First-principles data

Task: estimate the r2SCAN + spin-orbit coupling result for Fr2H2Se (C2/c).
Answer: valence-band spin splitting 0.00 meV, coefficient α of the SOC-induced valence-band spin splitting 0.00 eV Å, conduction-band spin splitting 0.00 meV and spin-splitting coefficient αCB 0.00 eV Å

Task: estimate the r2SCAN + spin-orbit coupling result for n-type conduction in BiTeO4 (C2).
Answer: maximum S²σ/τ at 300 K 9.1 ×10¹⁰ W/(m K² s), maximum S²σ/τ at 600 K 20 ×10¹⁰ W/(m K² s) and maximum S²σ/τ at 900 K 27 ×10¹⁰ W/(m K² s)

Q: What does r2SCAN+U give for NiCuBiO4 (Imma)?
A: The shear modulus μ is 52.5 GPa, the modulus of elasticity is 139 GPa, the Poisson's ratio (μ) is 0.32, the mass per unit volume is 7.66 g/cm^3, the hydrostatic bulk modulus is 129 GPa and the elastic anisotropy (universal index) is 0.41.

Task: estimate the r2SCAN meta-GGA result for Ag5Pt2La4 (P2/m).
Answer: C11 96.9 GPa, C12 49.2 GPa, C13 52.5 GPa, C22 83.4 GPa, C23 59.0 GPa and C33 76.6 GPa